First-principles data

Q: What does r2SCAN give for Ca2PdAl7 (P-4m2)?
A: The palladium 4d occupation number per atom is 9.4, the centre of gravity of the occupied Pd 4d states with respect to the Fermi energy is -3.42 eV, the aluminum 3p occupation number per atom is 2.4 and the centre of gravity of the occupied Al 3p states with respect to the Fermi energy is -3.02 eV.